First-principles data

Crystal  System  Method  Remark  Upper limit of the stable charge-state range [e]
hexagonal BN  Al–vacancy defect pair (Al_{B}–V_{N})  HSE06  shallow levels aren't counted  1